DFT results

r2SCAN+rVV10 predicts that RaHfSe3 in C2/m has a hull distance of 0.0 meV/atom, an E_coh of 5.18 eV atom⁻¹, a D_calc of 7.33 g cm⁻³ and a DFT+SOC formation energy of -1.888 eV atom⁻¹. r2SCAN+rVV10 gives Sr8Bi5Cl in I-4, No. 82 a hull distance of 43 meV/atom, an E_coh of 3.43 eV atom⁻¹, a D_calc of 5.82 g cm⁻³ and a DFT+SOC formation energy of -1.298 eV atom⁻¹. r2SCAN+rVV10 predicts that YHBrCl in R3m has a hull distance of 2 meV/atom, an E_coh of 4.30 eV atom⁻¹ and a D_calc of 4.09 g cm⁻³. r2SCAN+U gives K3WF7 in Cm, No. 8 a hull distance of 0.0 meV/atom and a D_calc of 3.87 g cm⁻³. r2SCAN+U predicts that Na2MgMoO4 in P2/m, No. 10 has a hull distance of 18 meV/atom and a D_calc of 4.34 g cm⁻³. r2SCAN+rVV10 gives Rb3La3USe8 in R-3m, No. 166 a hull distance of 23 meV/atom, an E_coh of 4.82 eV atom⁻¹, a D_calc of 4.84 g cm⁻³ and a DFT+SOC formation energy of -1.964 eV atom⁻¹. r2SCAN+rVV10 gives Ga2S3 in Cm a hull distance of 21 meV/atom, an E_coh of 3.85 eV atom⁻¹ and a D_calc of 3.34 g cm⁻³. In the lab, Ga2S3 (Cc) shows a cohesive energy of 3.92 eV per atom (heats of formation). In the lab, Ga2S3 (hexagonal) shows a density of 3.7 g/cm³. r2SCAN gives Li2O2 in R3m a hull distance of 74 meV/atom, an E_coh of 3.66 eV atom⁻¹ and a D_calc of 2.35 g cm⁻³. Experiment gives Li2O2 (P63/mmc) a density of 2.31 g/cm³.